First-principles data

We ran DFT-r2SCAN on the indium aluminum chromium selenide In₂AlCrSe₆ [C2/c] and found that its In 5s orbital occupancy per atom is 1.0, its centroid of the occupied In 5s PDOS (E_VBM = 0) is -6.31 eV, its In 5p orbital occupancy per atom is 1.5, its Al 3p orbital occupancy per atom is 1.8, its Cr 3d orbital occupancy per atom is 4.7 and its centroid of the occupied Cr 3d PDOS (E_VBM = 0) is -2.28 eV.
When matlockite-type LaOCl is calculated with DFT-r2SCAN, the Cl 3p orbital occupancy per atom is 5.4 and the centroid of the occupied Cl 3p PDOS (E_VBM = 0) is -1.81 eV.